Computed values

Task: estimate the r2SCAN result for intermetallic Ca₂Ni₂Cu in Immm.
Answer: single-crystal elastic constant C11 129 GPa, single-crystal elastic constant C12 68.1 GPa, single-crystal elastic constant C13 32.2 GPa, single-crystal elastic constant C22 115 GPa, single-crystal elastic constant C23 41.3 GPa and single-crystal elastic constant C33 105 GPa

Task: estimate the r²SCAN+rVV10 result for AuZrF6 in P-1.
Answer: single-crystal elastic constant C45 9.7 GPa, single-crystal elastic constant C46 -2.9 GPa and single-crystal elastic constant C56 9.5 GPa

Q: What does r2SCAN give for the titanium molybdenum carbide Ti₃MoC₃ in Cmcm?
A: The single-crystal elastic constant C11 is 495 GPa, the single-crystal elastic constant C12 is 142 GPa, the single-crystal elastic constant C13 is 121 GPa, the single-crystal elastic constant C22 is 476 GPa, the single-crystal elastic constant C23 is 125 GPa and the single-crystal elastic constant C33 is 466 GPa.

Q: What does r2SCAN give for intermetallic CuAg₃Zn₁₂ in P4/mmm?
A: The single-crystal elastic constant C11 is 126 GPa, the single-crystal elastic constant C12 is 88.4 GPa, the single-crystal elastic constant C13 is 91.6 GPa, the single-crystal elastic constant C33 is 121 GPa, the single-crystal elastic constant C44 is 43.6 GPa and the single-crystal elastic constant C66 is 44.3 GPa.

Task: estimate the r2SCAN result for intermetallic NiPt in P1̄.
Answer: single-crystal elastic constant C44 74.0 GPa, single-crystal elastic constant C55 76.5 GPa, single-crystal elastic constant C66 83.2 GPa, single-crystal elastic constant C14 -0.5 GPa, single-crystal elastic constant C15 -21.2 GPa and single-crystal elastic constant C16 -2.3 GPa

Task: estimate the r2SCAN result for TlPO₃ in P2₁/c.
Answer: single-crystal elastic constant C11 34.3 GPa, single-crystal elastic constant C12 19.4 GPa, single-crystal elastic constant C13 27.1 GPa, single-crystal elastic constant C22 59.2 GPa, single-crystal elastic constant C23 21.4 GPa and single-crystal elastic constant C33 43.6 GPa

Task: estimate the r2SCAN result for the lanthanum tantalum boride LaTaB₄ in P6/mmm.
Answer: single-crystal elastic constant C11 502 GPa, single-crystal elastic constant C12 25.5 GPa, single-crystal elastic constant C13 98.3 GPa, single-crystal elastic constant C33 397 GPa and single-crystal elastic constant C44 201 GPa

Task: estimate the r2SCAN result for RbAsO₂ in Pbcm.
Answer: single-crystal elastic constant C44 26.6 GPa, single-crystal elastic constant C55 4.7 GPa and single-crystal elastic constant C66 3.7 GPa

Task: estimate the r2SCAN result for δ-SrSiO₃.
Answer: single-crystal elastic constant C24 0.8 GPa, single-crystal elastic constant C25 2.7 GPa, single-crystal elastic constant C26 -10.3 GPa, single-crystal elastic constant C34 -9.4 GPa, single-crystal elastic constant C35 11.6 GPa and single-crystal elastic constant C36 -0.7 GPa

Task: estimate the r2SCAN result for MoRu3 in Pmmn.
Answer: single-crystal elastic constant C11 604 GPa, single-crystal elastic constant C12 198 GPa, single-crystal elastic constant C13 197 GPa, single-crystal elastic constant C22 542 GPa, single-crystal elastic constant C23 203 GPa and single-crystal elastic constant C33 541 GPa

Task: estimate the r²SCAN+rVV10 and r²SCAN result for the mercury beryllium telluride HgBeTe₂ in Pna2₁.
Answer: single-crystal elastic constant C11 83.1 GPa, single-crystal elastic constant C12 37.9 GPa, single-crystal elastic constant C13 27.0 GPa, single-crystal elastic constant C22 87.5 GPa, single-crystal elastic constant C23 28.9 GPa and single-crystal elastic constant C33 106 GPa

Task: estimate the r²SCAN+rVV10 result for C₆H₁₂N₂O₇P₂ in P1̄.
Answer: single-crystal elastic constant C44 2.9 GPa, single-crystal elastic constant C55 8.9 GPa, single-crystal elastic constant C66 18.5 GPa, single-crystal elastic constant C14 -0.1 GPa, single-crystal elastic constant C15 4.9 GPa and single-crystal elastic constant C16 5.9 GPa

Q: What does r²SCAN+U give for Ba5Mo2O10 in Cc?
A: The single-crystal elastic constant C11 is 108 GPa, the single-crystal elastic constant C12 is 49.9 GPa, the single-crystal elastic constant C13 is 56.8 GPa, the single-crystal elastic constant C22 is 106 GPa, the single-crystal elastic constant C23 is 63.6 GPa and the single-crystal elastic constant C33 is 164 GPa.

Task: estimate the r²SCAN+rVV10 result for the francium mercury chloride Fr₂HgCl₄ in I4/mmm.
Answer: single-crystal elastic constant C11 33.9 GPa, single-crystal elastic constant C12 8.6 GPa, single-crystal elastic constant C13 15.8 GPa, single-crystal elastic constant C33 40.6 GPa, single-crystal elastic constant C44 1.7 GPa and single-crystal elastic constant C66 8.5 GPa

Q: What does r2SCAN give for Zn3TeS2 in Cc?
A: The single-crystal elastic constant C11 is 117 GPa, the single-crystal elastic constant C12 is 45.7 GPa, the single-crystal elastic constant C13 is 36.3 GPa, the single-crystal elastic constant C22 is 116 GPa, the single-crystal elastic constant C23 is 37.3 GPa and the single-crystal elastic constant C33 is 124 GPa.

Task: estimate the r²SCAN+U result for Y4MgCr3O12 in P-1.
Answer: single-crystal elastic constant C44 124 GPa, single-crystal elastic constant C55 95.5 GPa, single-crystal elastic constant C66 109 GPa, single-crystal elastic constant C14 1.3 GPa, single-crystal elastic constant C15 4.9 GPa and single-crystal elastic constant C16 4.3 GPa